DFT results

r²SCAN+SOC gives Y2Zn6Sn in P-3m1 a density of states within about 0.2 eV of the Fermi energy of 0.581 states/eV per atom.

r²SCAN gives monoclinic Ti2ZrSiGe5 in C2 a density of states within about 0.2 eV of the Fermi energy of 0.420 states/eV per atom.

WC predicts that La3B2C2N2 in C2/m (-0.5% biaxial strain in the (100) plane) has a density of states within about 0.2 eV of the Fermi energy of 0.223 states/eV per atom.

r²SCAN gives Y2Ir2In in Immm a density of states within about 0.2 eV of the Fermi energy of 0.644 states/eV per atom.